Simulation summary

formula, space group, case, method, remark, result
Bi2Ti4O11, C2/m, "(010) surface, ending in Bi2Ti4O11 over Bi2Ti4O11", r2SCAN, -, outward displacement of the outermost Ti atoms relative to the slab centre -0.12 angstrom; outward displacement of the outermost Bi atoms relative to the slab centre -0.21 angstrom
CuBS₂(103)/RuAl₂(111), -, -, r2SCAN+rVV10 with HSE06 band edges, -, barrier height for holes going from CuBS₂ to RuAl₂ -1.89 eV; barrier height for electrons going from RuAl₂ to CuBS₂ 0.25 eV
Y₄NS₂, R3̄m, -, r2SCAN, -, yttrium 4d density of states at the Fermi energy per eV per yttrium atom 0.40; nitrogen 2p density of states at the Fermi energy per eV per nitrogen atom 0.053; sulfur 3p density of states at the Fermi energy per eV per sulfur atom 0.043
NbW5V2, I4/mmm, -, PET-OMAD-S (machine-learned potential), -, arithmetic mean of the Voigt and Reuss shear moduli 85.56 GPa; polycrystalline Young's modulus (Hill) 230.1 GPa; elastic stiffness constant C11 366.3 GPa; elastic stiffness constant C12 186.4 GPa; elastic stiffness constant C13 187.0 GPa; elastic stiffness constant C33 370.7 GPa
Sr₃Pd₄Zn₄, I4̄3m, -, r2SCAN, -, "CIELAB lightness L* 77; a* value 6; CIELAB yellow-blue coordinate b* 6; CIE 1976 a,b chroma 8"
Ba₄OS₃, Pmm2, -, r2SCAN+rVV10, -, electron DOS effective mass 0.55 m0; N_c at 300 K 1e+19 cm⁻³; energy separation between the two lowest conduction bands 1.11 eV; m_h 1.2 m0; valence-band density-of-states effective mass 2.7 m0; effective density of states for holes at T = 300 K 1.1e+20 cm⁻³
Nd2Pd2Pb, P4/mbm, -, r2SCAN, 4f levels left out, computed band-gap energy 0.00 eV
Sc3MgZn4, I4/mmm, -, r2SCAN, -, volume per atom 18.0 Å3/atom
CdI2-type NiTe₂, -, -, r2SCAN+rVV10, -, plasma energy ħω_p 4.94 eV; rms Fermi velocity ⟨v_F²⟩^(1/2) 6.34 ×10⁵ m/s; ρ_0λ product 14.0 ×10⁻¹⁶ Ω m²; minimum plasma frequency 4.83 eV; plasma frequency along the direction where it is highest 4.99 eV; figure of merit ρλ along the optimal transport axis 13.6 ×10⁻¹⁶ Ω m²
SrSc₂F₈, I4̄2m, -, AFQMC on cohesion (with the RPA's size correction), -, AFQMC cohesive energy 5.72 eV atom⁻¹; correlation share of E_coh 23 %
RbNa₂TlI₄, P2/m, -, r2SCAN+rVV10, -, energy above the convex hull 19 meV per atom; cohesive energy 2.73 eV atom⁻¹; ρ 4.53 g/cm³; heat of formation with spin-orbit effects included -1.293 eV atom⁻¹
Ba3SrY2Sb2O12, R3, -, r2SCAN, without LO-TO splitting, highest phonon wavenumber at q = 0 (without LO–TO splitting) 756 cm-1
La2ZnCoO6, R-3, -, r2SCAN+U shifted to the HSE06 gap, -, computed E_onset − E_g 0.03 eV; threshold energy for direct absorption of 10 per micrometer 2.88 eV; direct optical absorption coefficient α at λ = 589 nm 0.00 per μm; η_max of an ideal 0.5 μm thick solar cell (direct transitions only) 10.5 %
C₁₂H₁₁AgF₃N₃O₃S₂, P1̄, -, r2SCAN+rVV10, -, average Bader volume of Ag 21.6 Å³; average Bader volume of C 9.3 Å³; average Bader volume of O 17.3 Å³; average Bader volume of N 13.8 Å³; average Bader volume of H 5.9 Å³; average Bader volume of S 13.5 Å³
C₄H₆N₄O₄, R3̄, -, rVV10, -, lowest optical phonon frequency at Γ (imaginary shown as negative) 47.78 cm-1
Ag₂ZnSiTe₄, I4̄2m, -, r2SCAN+rVV10, -, heat of formation -0.16 eV atom⁻¹
Tl4GeBi2S, I-42m, -, r2SCAN+D3(BJ)-ATM, -, N(E) within ~0.2 eV of E_F 0.171 states/eV per atom
orthorhombic perovskite LaTmO₃, -, native La interstitial, HSE06, further charges may be stable; 4f levels left out, (+3/+1) charge transition level above the VBM 4.41 eV; (+3/+1) charge transition level below the CBM 2.04 eV; (+1/0) charge transition level above the VBM 4.47 eV; (+1/0) charge transition level below the CBM 1.98 eV; (0/-1) charge transition level above the VBM 4.70 eV; (0/-1) charge transition level below the CBM 1.75 eV
Sr₂ZrHfO₆, P2₁/c, -, SevenNet-0 (machine-learned potential), -, bulk modulus B 154 GPa
CaAg₂Ge, Cmc2₁, -, r2SCAN, -, calcium 3d density of states at the Fermi energy per eV per calcium atom 0.31; silver 4d density of states at the Fermi energy per eV per silver atom 0.053; germanium 4s density of states at the Fermi energy per eV per germanium atom 0.017; germanium 4p density of states at the Fermi energy per eV per germanium atom 0.51
Ag4Zn2Ge, Cmmm, -, PBEsol, -, volume per atom 16.8 Å3/atom
YNiNpO6, P-31c, -, r2SCAN+U shifted to the HSE06 gap, -, n(E ⊥ c) at 589 nm 2.37; c-axis refractive index at 589 nm 2.21
NiGe(001)/Ge(001) interface with interstitial O, -, 1.03×10¹⁴/cm², r2SCAN, another sort of site lies lower; the Fermi level reaches a band edge; an idealized interface; this method failed its lab check, n-type SBH 0.36 eV; barrier height for hole injection from the contact -0.01 eV
K2Bi(CO3)(PO4), P21/m, -, r2SCAN, -, average Bader charge of K 0.89 e; average Bader charge of Bi 2.03 e; average Bader charge of C 2.35 e; average Bader charge of P 3.85 e; average Bader charge of O -1.43 e